Calculated properties

crystal	symmetry	method	result	experiment
Pd	I4/mmm	r²SCAN	distance to the convex hull 50 meV/atom; cohesion energy 4.05 eV atom⁻¹; N(EF) 1.43 per eV per atom; Sommerfeld constant without mass enhancement 3.37 mJ/(mol K²); ρ_calc 11.75 g/cm³	Pd (Fm-3m): cohesive energy 3.89 eV per atom (0 K), Sommerfeld coefficient 9.87 mJ/(mol K²) (calorimetric, 99.999% pure), density 12 g/cm³ (near STP)
La2Pd5Al3	Ibam, #72	r²SCAN	distance to the convex hull 46 meV/atom; cohesion energy 4.78 eV atom⁻¹; N(EF) 0.53 per eV per atom; Sommerfeld constant without mass enhancement 12.6 mJ/(mol K²); ρ_calc 7.60 g/cm³	-
ZrPtAuIn	F-43m, #216	r²SCAN	distance to the convex hull 75 meV/atom; cohesion energy 5.02 eV atom⁻¹; N(EF) 0.44 per eV per atom; Sommerfeld constant without mass enhancement 4.12 mJ/(mol K²); ρ_calc 13.28 g/cm³; formation energy with SOC -0.717 eV atom⁻¹	-
Y2NiIr	Amm2, #38	r²SCAN	distance to the convex hull 22 meV/atom; cohesion energy 5.65 eV atom⁻¹; N(EF) 0.59 per eV per atom; Sommerfeld constant without mass enhancement 5.52 mJ/(mol K²); ρ_calc 8.54 g/cm³; formation energy with SOC -0.635 eV atom⁻¹	-
Mg2Al7	P-31m	r²SCAN	distance to the convex hull 38 meV/atom; cohesion energy 3.14 eV atom⁻¹; N(EF) 0.38 per eV per atom; Sommerfeld constant without mass enhancement 8.10 mJ/(mol K²); ρ_calc 2.54 g/cm³	-
Sr2Ag3In6	P-62m, #189	r²SCAN	distance to the convex hull 34 meV/atom; cohesion energy 2.76 eV atom⁻¹; N(EF) 0.34 per eV per atom; Sommerfeld constant without mass enhancement 8.8 mJ/(mol K²); ρ_calc 6.80 g/cm³	-
Th3Pd4	R-3	r²SCAN	distance to the convex hull 10 meV/atom; cohesion energy 5.71 eV atom⁻¹; N(EF) 0.69 per eV per atom; Sommerfeld constant without mass enhancement 11.34 mJ/(mol K²); ρ_calc 11.69 g/cm³; formation energy with SOC -0.840 eV atom⁻¹	-
LaFe8Si5	I4/mcm, #140	r²SCAN	distance to the convex hull 13 meV/atom; cohesion energy 4.94 eV atom⁻¹; N(EF) 0.53 per eV per atom; Sommerfeld constant without mass enhancement 17.4 mJ/(mol K²); ρ_calc 6.42 g/cm³	-